Computed values

* Ca2Ge3F15 in P1, no. 1: r2SCAN+rVV10 total magnetic moment per formula unit 0.00 μB
* Zr36RhGe17N18 in P-6m2, no. 187: DFT-r2SCAN total spin moment 0.00 μB per formula unit